Simulation summary

Task: estimate the DFT (r2SCAN) result for Al3Ru (Pm-3n, cubic).
Answer: density 5.247 g/cm³, mean distance to the nearest neighbour 2.505 Å, lattice constant a 4.866 Å and mean distance from the Ru site to its 12 nearest neighbours 2.720 Å

Task: estimate the DFT (r2SCAN) result for Au2ZrHfGe4 (P4mm, tetragonal).
Answer: reflectance (450 nm) 58 %, reflectance (550 nm) 57 %, reflectance (633 nm) 60 % and reflectance (650 nm) 61 %